Calculated properties

Ca-Ho-Cd compound CaHoCd₄ in No. 191
functional: r2SCAN, harmonic, at constant volume
C_v (r2SCAN, harmonic, T = 298 K): 146.4 J/(mol K)

ScAg2 in I4/mmm
functional: r2SCAN, harmonic, at constant volume
C_v (r2SCAN, harmonic, T = 298 K): 71.7 J/(mol K)

C15 ZrZn₂
functional: r2SCAN, harmonic, at constant volume
C_v (r2SCAN, harmonic, T = 298 K): 71.4 J/(mol K)

Ca₃SbN in No. 221
functional: r2SCAN, harmonic, at constant volume
C_v (r2SCAN, harmonic, T = 298 K): 113.0 J/(mol K)

strontium iridium phosphide SrIr₂P₂ in No. 154
functional: r2SCAN, harmonic, at constant volume
C_v (r2SCAN, harmonic, T = 298 K): 110.5 J/(mol K)

cesium magnesium fluoride CsMgF₃ in No. 221
functional: r2SCAN, harmonic, at constant volume
C_v (r2SCAN, harmonic, T = 298 K): 112.0 J/(mol K)

La₂Si₃O₉ in No. 176
functional: r2SCAN, harmonic, at constant volume
C_v (r2SCAN, harmonic, T = 298 K): 237 J/(mol K)

Mg-Fe-Ir compound MgFeIr in No. 63
functional: r2SCAN, harmonic, at constant volume
C_v (r2SCAN, harmonic, T = 298 K): 69.3 J/(mol K)